Calculated properties

r2SCAN+rVV10 gives CuPd(110) on SrF2(111) (fluorite structure) (remark: this method failed a lab check: a work of adhesion's change between two substrates) an interface separation energy of 0.57 J/m², a work of adhesion (capped at twice the metal surface energy) of 0.57 J/m² and a contact angle θ of 135 deg. GGA-PBEsol gives AgNaBr2 (space group #166) a frequency of the lowest Γ-point optical mode (negative values denote imaginary frequencies) of 61.99 1/cm, a direction-averaged optical dielectric constant of 4.166, an isotropically averaged refractive index n(λ → ∞) of 2.041 and a Δn (n_e − n_o) of -0.092. RPBE predicts that the (112) face of Ir3Ru (space group #139) has an E_ad of N using RPBE of -0.18 eV. r2SCAN shifted to the HSE06 gap predicts that ZrLiNaSe3 (space group #11) has a calculated energy difference ΔE (absorption onset minus band gap) of 0.22 eV, a photon energy hν at the 10 per micron onset of direct absorption of 2.24 eV, a direct absorption coefficient at 589 nm of 1.2 per μm and a limiting efficiency of a 0.5-micrometre-thick solar cell based on the direct absorption spectrum of 18.8 %. r²SCAN predicts that RhMnV6 (space group #38) has an average on-site plus induced spin moment μ_s per Mn of 1.12 μB. r2SCAN+U predicts that PdCuO2 (space group #98) has a crystallographic density D_x of 7.22 g/cm^3 and an energy above the lowest-energy combination of other phases of -25 meV/atom. r2SCAN+rVV10 predicts that As2P (space group #12) has a calculated lowest direct bandgap of 1.22 eV. r²SCAN predicts that PdNiBa6 (space group #163) has a volume of 49 Å³ per atom. r²SCAN gives CuIrO4 (space group #109) a volume of 10 Å³ per atom. r²SCAN gives Al2Ga2Ca2Sr (space group #166) a bulk modulus K of 32 GPa. r²SCAN gives Nb4Ti2Si3C3 (space group #15) an orbital-resolved DOS at E_F for Ti 3d (eV⁻¹ per Ti atom) of 0.78, an orbital-resolved DOS at E_F for Nb 4d (eV⁻¹ per Nb atom) of 0.73, an orbital-resolved DOS at E_F for Si 3p (eV⁻¹ per Si atom) of 0.24 and an orbital-resolved DOS at E_F for C 2p (eV⁻¹ per C atom) of 0.063. HSE06+BSE predicts that GaScRbF7 (space group #38) (uniaxial ε_[001] = +2.4%, ε_⊥ = 0) has an electron–hole binding energy of the lowest direct excitonic state of 1.498 eV, a lowest bright exciton energy of 5.908 eV and a BSE refractive index at 589 nm of 1.593. r²SCAN gives the (110) face of Pt2YB2C (space group #139) a γ_surf of 1.6 J/m². r2SCAN+U shifted to the HSE06 gap predicts that VTaSr2O6 (space group #87) has a refractive index in the long-wavelength limit of 2.11, an ε_inf of 4.44, a n at 589 nm of 2.17, a zero-frequency electronic birefringence Δn(0) of 0.014, a birefringence at a wavelength of 589 nm of 0.014 and a photon energy hν at the 1 per micron onset of direct absorption of 4.15 eV. r²SCAN gives Pt7ScSr2P3 (space group #119) an average atomic basin volume of strontium from Bader analysis of 15.9 Å³, an average atomic basin volume of scandium from Bader analysis of 9.4 Å³, an average atomic basin volume of platinum from Bader analysis of 20.4 Å³ and an average atomic basin volume of phosphorus from Bader analysis of 15.4 Å³. r2SCAN+rVV10 gives GaNaK2As2 (space group #72) (for T = 300 K) a lattice thermal conductivity κ_L of an individual 100 nm crystallite along the a axis of 1.5 W/m·K, a lattice thermal conductivity along the b axis within a single 100 nm grain of 0.89 W/m·K and a c-axis lattice thermal conductivity of a single 100 nm grain of 2.2 W/m·K.